First-principles data

Formula  Symmetry  System  Functional  Remark  Computed bandgap [eV]  observed
beryllium sulphide  #160  -  HSE06  -  4.1  BeS (F-43m): band gap 5.5 eV
Li3Rh2NpS6  C2/m  -  HSE06  -  1.2  -
ScAl2Sn  I4/mmm  -  r2SCAN  -  0.0  -
CsAg  Fm-3m  -  DD-RSH-CAM with spin-orbit coupling  -  1.6  -
HoAl2  #227  +3.6% uniaxial strain parallel to [001]  PBEsol  not the ground state  0.0  -
SrCoF6  C2/m  -  HSE06  -  3.7  -
Y3BiO6  #148  -  G0W0 with spin-orbit coupling  -  4.0  -
C14H16N6NiO4S2  #2  -  HSE06  -  4.0  -
CoCuSb  F-43m  -  r²SCAN+rVV10  -  0.0  -
AgBSe2  Cc  -  LDA  -  1.0  -
ordered Ta0.5Nb0.5Si0.5Ge0.5  #25  -  LDA  -  0.0  -
K5AgCl6  C2/m  -  HSE06  -  5.0  -